DFT results

| Crystal | Symmetry | Case | Method | Remark | Result |
|---|---|---|---|---|---|
| Ba3FeGe5O14 | C2 | - | r²SCAN+U shifted to the HSE06 gap | - | refractive index at long wavelengths 1.83; electronic permittivity 3.35; refractive index at 589 nm 1.86; birefringence at long wavelengths 0.041; birefringence at 589 nm 0.042; onset of direct absorption at 1 per μm 4.07 eV |
| RaGaAs | P3m1 | neutral Ga vacancy, 27-atom cell, from the pure elements | r²SCAN+SOC | doubtful: it includes the strain energy of another functional's geometry | formation energy 0.04 eV |
| Ag2InGaSeTe3 | P1 | - | mBJ | - | hole mass (harmonic mean over directions) 0.309 m_e |
| orthorhombic CaCN₂(100) | Pnma, No. 62 | terminated by N over C | DFT-r2SCAN | - | outer atoms move out from slab middle (N) -0.13 Å |